Simulation summary

compound; symmetry; method; result
Na2LiAu3C6; R32; DFT-PBEsol; conventional cell volume (hexagonal axes, 36 atoms) 701.2 Å³
Ti₂Pb₃C₃Sn₂; R3m, rhombohedral; DFT (LDA); "conventional cell volume (hexagonal axes) 592.6 Å³; number of formula units Z 3"
HfNi11P; C2/m; DFT-r2SCAN; "conventional cell volume 293.0 Å³; number of formula units Z 2; volume per atom 11.27 Å³"
BaGeTeO₆; P-6c2, hexagonal; r2SCAN+rVV10; conventional cell volume (18 atoms) 260.6 Å³
bixbyite indium oxide; -; r2SCAN+D3; conventional cell volume (Z = 16) 1040 Å³
Cu5NiO4; Pmn21; PBE+U; conventional cell volume (Z = 2) 244.4 Å³
BaRh2Sn; Pmmn; DFT-HSE06; "conventional cell volume 193.1 Å³; number of formula units Z 2"
NbVSe₄; P-6m2, hexagonal; r2SCAN+rVV10; "conventional cell volume 128.8 Å³; number of atoms in the cell 6"
MgNiB; P6₂22, hexagonal; DFT-PBE; conventional cell volume (Z = 6) 203.6 Å³
Sc₄AgRh₃; Im-3m, cubic; DFT (LDA); conventional cell volume (16 atoms) 261.4 Å³
Ti6CoPd; Pm-3; DFT-PBEsol; "conventional cell volume (Z = 1) 119.5 Å³; volume per atom 14.93 Å³"
Mn₄Fe₃NiGe₄; Imm2, orthorhombic; DFT-PBEsol; conventional cell volume (Z = 2) 282.0 Å³
IrPTe; Pmn2₁, orthorhombic; DFT-r2SCAN; "conventional cell volume 115.7 Å³; number of atoms in the cell 6"
AuSO₄ (gold(II) sulfate); I-4, tetragonal; DFT-PBEsol; "conventional cell volume (Z = 2) 161.9 Å³; volume per atom 13.49 Å³"
ceria (CeO₂); -; DFT-PBEsol; conventional cell volume (12 atoms) 160.1 Å³
AlGa3Sb4; P3m1; MACE-MPA-0 (machine-learned potential); "conventional cell volume 238.2 Å³; number of formula units Z 1"
NiNb₂S₆; C2/m, monoclinic; DFT (LDA); "conventional cell volume 317.0 Å³; number of atoms in the cell 18"
KPb; I4₁/acd, tetragonal; DFT-r2SCAN; "conventional cell volume (64 atoms) 2566 Å³; volume per atom 40.10 Å³"
SrAgCrTe₃; P2₁/m, monoclinic; r2SCAN+rVV10; "conventional cell volume (12 atoms) 326.8 Å³; volume per atom 27.23 Å³"
HfNi4Au; F-43m; r2SCAN-L; "conventional cell volume 312.6 Å³; number of formula units Z 4"
TiP2; I4/mcm; DFT-r2SCAN; "conventional cell volume 181.1 Å³; number of atoms in the cell 12; volume per atom 15.09 Å³"
ilmenite-type NaNbO3; R-3; CHGNet 0.3.0 (machine-learned potential); "conventional cell volume (hexagonal axes) 406.6 Å³; number of formula units Z 6"
AgAuZnSiTe4; I-4; DFT-r2SCAN; conventional cell volume (16 atoms) 472.8 Å³
Zn₄Se₃O; P-43m, cubic; revPBE+D3(BJ); "conventional cell volume 155.3 Å³; number of atoms in the cell 8"